Simulation summary

| Crystal | Space group | Case | Theory | Result |
|---|---|---|---|---|
| ordered Ga0.75Al0.25As0.75Sb0.25 | R3m, rhombohedral | - | PET-OMat-S (machine-learned potential) | lowest optical phonon at the zone centre (negative if imaginary) 41.94 cm⁻¹ |
| VBr2 | R-3m, rhombohedral | - | r²SCAN+U+rVV10 | magnetic moment 0.0 μB/atom |
| alpha-La2WO6 | - | -0.75% biaxial strain parallel to (001) | DFT (r2SCAN) | calculated smallest direct gap 3.316 eV |
| Al5C3N | P63mc | -1% uniaxial strain along [11-20] | DFT (PBEsol) | lowest optical phonon at the zone centre (negative if imaginary) 80.21 cm⁻¹; mean electronic relative permittivity 7.247; long-wavelength refractive index (mean over directions) 2.692 |